Simulation summary

compound & space group & functional & result \\
\hline
V6GaSb & Pm-3 & GGA-PBEsol & unit cell volume (Z = 1) 111.0 Å³ \\
Ta5Mo & #65 & EAM (force field) & conventional cell volume (12 atoms) 210.7 Å³ \\